First-principles data

BaMg8Ag4 (I4/mmm, No. 139) by DFT-r2SCAN -> ΔE_hull 37 meV atom⁻¹, cohesive energy 2.23 eV per atom, density of states at the Fermi level 0.54 per eV per atom, Sommerfeld constant without mass enhancement 16.5 mJ/(mol K²), density ρ 4.41 g/cm³
Sc2MoGa5 (I4mm, No. 107) by PBEsol+DMFT -> electronic specific heat coefficient 9.616 mJ/(mol K²)
5H-CaAlSi (P-6m2) by DFT-r2SCAN -> C_V,m at 50 K 15.0 J/(mol K), C_V,m at 100 K 38.4 J/(mol K), C_V,m at 200 K 59.4 J/(mol K), C_V,m at 298 K 66.9 J/(mol K), C_V,m at 600 K 72.6 J/(mol K), C_V,m at 1000 K 74.1 J/(mol K)
MgNiSb (F-43m, No. 216), on the lattice of InNiSb by PBEsol+DMFT -> electronic specific heat coefficient 4.983 mJ/(mol K²)